Calculated properties

K3NbO4 (I4/mmm, No. 139) by optB88-vdW → lowest zone-center optical phonon frequency (negative if imaginary) -499.4 cm^-1
Ag2InO4Sc (P-3m1, No. 164), for T = 600 K by r²SCAN → median phonon mean free path for heat conduction 27 nm, thermal-conductivity-weighted median phonon group velocity 3.2 km/s, median relaxation time τ of the heat carriers 8.3 ps